Simulation summary

r²SCAN predicts that Sr3Ag2 (space group R-3) has a mass per unit volume of 4.44 g cm⁻³, a formation energy with respect to competing phases of -3 meV per atom, a cohesive energy of 2.46 eV/atom and a density of states at the Fermi level of 0.65 per eV per atom.
r2SCAN+U predicts that CuMnTaO<sub>6</sub> (space group P4<sub>2</sub>nm, tetragonal) has a ΔE<sub>hull</sub> of 85 meV per atom, a mass per unit volume of 7.11 g cm⁻³ and a heat of formation with spin-orbit effects included of -1.953 eV/atom.
Boltzmann equation in r2SCAN+U predicts that trirutile Ta<sub>2</sub>VO<sub>6</sub> (temperature: 300, grain: 50) has an average phonon linewidth-to-frequency ratio at room temperature from the Boltzmann transport equation with r2SCAN+U of 2.03 % and a relative contribution of phonon coherences to the lattice thermal conductivity at room temperature (BTE, r2SCAN+U) of 5.44 %.
r2SCAN+rVV10 shifted to the HSE06 gap gives KTlIn<sub>2</sub>Cl<sub>8</sub> (space group I-4, tetragonal) an index of refraction at 589 nm for light polarized perpendicular to the c-axis of 1.82 and a refractive index along the c axis at 589 nm of 1.81.
r2SCAN+rVV10 with dielectric-dependent hybrid r2SCAN band edges gives a film of I-42d silver indium sulfide (110) on I-42d zinc germanium arsenide (110) (remark: not checked against measurements) a valence band offset E<sub>v</sub>(AgInS<sub>2</sub>) − E<sub>v</sub>(ZnGeAs<sub>2</sub>) of -1.11 eV and a conduction band offset E<sub>c</sub>(AgInS<sub>2</sub>) − E<sub>c</sub>(ZnGeAs<sub>2</sub>) of -0.33 eV.
r2SCAN+SOC gives a (010)-oriented surface of Sc<sub>2</sub>Ru<sub>3</sub>Al (space group Cmmm, orthorhombic) (6.6 Å film) a work function φ of 4.39 eV.
r²SCAN gives Ni<sub>4</sub>CuAl<sub>3</sub> (space group P4/mmm, tetragonal) (remark: metallic, and in good metals electrons carry most of the heat) a Wiedemann–Franz electronic thermal conductivity at room temperature of 110 W m-1 K-1, a T<sub>D</sub> of 458 K and a minimum lattice thermal conductivity κ<sub>min</sub> of 1.4 W m-1 K-1.
r²SCAN predicts that bismuth indate (space group R3c, rhombohedral) has a K<sub>0</sub> of 88 GPa.
r2SCAN+rVV10 shifted to the HSE06 gap predicts that C6H7BrN2O3Pb (space group P21/c) has an index of refraction at 589 nm along a principal axis tilted 3° from a of 1.80, an index of refraction at 589 nm almost perpendicular to the ab-plane of 1.92 and a refractive index along the b axis at 589 nm of 1.96.
r²SCAN gives a (211)-oriented surface of B2 nickel monoaluminide (space group Pm-3m, cubic) (no spin) a surface formation energy of 2.07 J/m^2.
GGA-PBEsol gives a (100)-oriented surface of V<sub>3</sub>B<sub>2</sub> (space group P4/mbm, tetragonal) (11.4 Å film) a density of states within about 0.2 eV of the Fermi energy of 0.623 states/eV per atom.
r²SCAN gives Mg<sub>5</sub>Ag<sub>2</sub>In<sub>4</sub> (space group Pbam, orthorhombic) a DOS(E<sub>F</sub>) of 0.34 per eV per atom.
r2SCAN+U predicts that Li4AgCrCl8 (space group Cmmm) has an electron band mass of 4.60 m₀.
r2SCAN+rVV10 predicts that Y6ZnTe3S2 (space group C2/m) has a shortest Y–Zn bond length of 2.80 Å, a shortest Y–S bond length of 2.82 Å and a shortest Y–Te bond length of 3.09 Å.
PET-MAD-S 1.6 (machine-learned potential) predicts that MoPtAl<sub>2</sub> (space group P4/mmm, tetragonal) (-3% biaxial strain in the (001) plane) has a lowest zone-center optical phonon frequency (negative if imaginary) of 125.2 cm⁻¹.
r²SCAN gives Ca5Rh2Au (space group I4/mcm) a hyperbolic spectral bandwidth Δ(ħω) of 0.00 eV and a mean imaginary part of the interband dielectric function from 800 to 2500 nm of 34.